Simulation summary

Compound & Space group & Functional & Result \\
\hline
Zn2HoTbAs2O2 & No. 99 & r²SCAN & Ho–O nearest-neighbor distance 2.23 Å; Tb–O nearest-neighbor distance 2.26 Å; Zn–As nearest-neighbor distance 2.53 Å \\
Mn2Rb3H9 & No. 167 & r²SCAN & Mn–H nearest-neighbor distance 1.71 Å; Rb–H nearest-neighbor distance 2.90 Å \\
Y4RuIr2 & R-3m & r²SCAN & Y–Ir nearest-neighbor distance 2.93 Å; Y–Ru nearest-neighbor distance 2.93 Å \\
Mg3Pd & P63/mmc & r²SCAN & Mg–Pd nearest-neighbor distance 2.68 Å \\